crystal & symmetry & method & result \\
\hline
NbPtTe5 & Cmcm & r2SCAN+rVV10 & shear elastic modulus 19 GPa; Young's modulus 48 GPa \\
Y2CI2 & P-3m1 & r2SCAN+rVV10 & shear elastic modulus 23.1 GPa; Young's modulus 57.7 GPa; Poisson's ratio ν 0.25; density ρ 5.46 g/cm³; K 33.4 GPa; elastic anisotropy index Aᵁ 3.4 \\
YPtGa5 & P4/mmm & r²SCAN & shear elastic modulus 42.8 GPa; Young's modulus 111 GPa; Poisson's ratio ν 0.30; density ρ 8.15 g/cm³; K 92.8 GPa; elastic anisotropy index Aᵁ 0.35 \\
Rb2HfTe3O12 & R-3m & r²SCAN & shear elastic modulus 85 GPa; Young's modulus 207 GPa \\
Ti2S & Pnnm & GGA-PBEsol & shear elastic modulus 95 GPa; Young's modulus 239 GPa \\
CuFeCr2O7 & P1 & r2SCAN+U & shear elastic modulus 48.5 GPa; Young's modulus 125 GPa; Poisson's ratio ν 0.29; density ρ 4.33 g/cm³; K 93.5 GPa; elastic anisotropy index Aᵁ 0.34 \\
SrGeSe2 & Pmc2_1 & r2SCAN+rVV10 & shear elastic modulus 27 GPa; Young's modulus 68 GPa \\
Sc4Pd2ZnIn & R-3m & r²SCAN & shear elastic modulus 34.0 GPa; Young's modulus 91.4 GPa; Poisson's ratio ν 0.34; density ρ 6.21 g/cm³; K 97.2 GPa; elastic anisotropy index Aᵁ 0.60 \\